First-principles data

NaCuSe in P4/nmm / an optimally tuned hybrid (PBE-based) / tuned fraction of short-range exact exchange: 27.5 % / Wannier function spread (tuning orbital): 0.62 Å²